| Formula | Symmetry | Method | Result |
|---|---|---|---|
| CaLaCuZn intermetallic | No. 216 | r2SCAN | formation energy relative to the convex hull 39 meV/atom; cohesive energy per atom 3.04 eV per atom; DOS at E_F 0.64 per eV per atom; γ_band 6.00 mJ/(mol K²); density ρ 5.28 g/cc |
| IrPd4In5 intermetallic | No. 123 | r2SCAN | formation energy relative to the convex hull 31 meV/atom; cohesive energy per atom 4.03 eV per atom; DOS at E_F 0.31 per eV per atom; γ_band 7.3 mJ/(mol K²); density ρ 11.45 g/cc; energy of formation including the spin-orbit interaction -0.469 eV per atom |